Within DFT-r2SCAN, orthorhombic Gd6Ir2Al (Immm) is found to have a magnetic moment of 0.00 μB/formula unit.
orthorhombic LiAsCr4O8 (Imm2) was studied in DFT-PBEsol, where its magnetic moment equals 0.00 μB/formula unit.
Within DFT-r2SCAN, trigonal BiSiBO5 (P3_1) is found to have a magnetic moment of 0.00 μB/formula unit.
rocksaline MgWN2 was studied in DFT-r2SCAN, where its total magnetic moment per formula unit equals 0.00 μB.
Within DFT-PBE, hexagonal Pd3VCrBi4 (P6_3/mmc) is found to have a total spin moment of 0.00 μB/formula unit.
cubic MgCr2Te4 (Fd-3m) was studied in r²SCAN+rVV10, where its magnetic moment equals 6.00 μB/formula unit.
Within r²SCAN+U+rVV10, orthorhombic MnFe3In2O9 (Cmcm) is found to have a magnetic moment per formula unit of 1.00 μB.
cubic NaCu6O8 (Fm-3m) was studied in DFT-r2SCAN, where its magnetic moment per formula unit equals 3.0 μB.
cubic ZnAl3 (Pm-3m) was studied in DFT-r2SCAN, where its magnetic moment equals 0.00 μB/formula unit.
Within DFT-r2SCAN, Rb3Lu2(AsO4)3 (Ia-3d) is found to have a total spin moment of 0.00 μB/formula unit.
tetragonal Li6Au3In2Sb (I-4m2) was studied in DFT-r2SCAN, where its total magnetic moment per formula unit equals 0.00 μB.
Within r²SCAN+rVV10, orthorhombic Dy3GaS6 (Cmc2_1) (remark: 4f moments left out) is found to have a total magnetic moment of 0.00 μB per formula unit.
Within r²SCAN+rVV10, monoclinic LaSi3As5 (P2_1) is found to have a net magnetic moment of 0.00 μB per formula unit.
monoclinic Ta4SiSb2I2 (C2/m) was studied in r²SCAN+rVV10, where its magnetic moment equals 0.00 μB/formula unit.
Within DFT-r2SCAN, orthorhombic VSbO5 (Cmcm) is found to have a total spin moment of 0.00 μB/formula unit.
orthorhombic HfTi2Ir (Immm) was studied in DFT-r2SCAN, where its total spin moment equals 0.00 μB per formula unit.